[DFT-r2SCAN] CoCuIrS4 (Imma): plasma energy = 1.77 eV, Fermi velocity vF (rms) = 1.77 ×10⁵ m/s, λ × ρ0 = 30.3 ×10⁻¹⁶ Ω m², minimum plasma energy ħω_p = 1.42 eV, maximum plasma energy ħω_p = 2.04 eV, resistivity scaling figure of merit ρλ for the best axis = 23.7 ×10⁻¹⁶ Ω m²